Computed values

| Compound | Space group | System | Method | Surface ionisation energy [eV] |
|---|---|---|---|---|
| AgZnPS4 (110) surface | Pna2_1, #33 | S-terminated, with AgS beneath, from the bulk band edges | r2SCAN | 6.73 |